{"formula": "Tl6SeO6", "sg": "R-3", "xc": "DFT-PBE", "cell volume V (hexagonal axes, 39 atoms) [Å³]": 756.3}
{"formula": "W2MoGeC4", "sg": "P3m1", "xc": "DFT-r2SCAN", "cell volume V (8 atoms) [Å³]": 100.6}